Computed values

Cd2 Pb1 S1 Te2 (space group No. 44) by PET-OMat-S (machine-learned potential) → unit-cell volume 434.8 Å³, number of formula units Z 2
CeIrCoSi2 (space group I-4m2) by MACE-MPA-0 (machine-learned potential) → cell volume V 162.8 Å³, number of formula units Z 2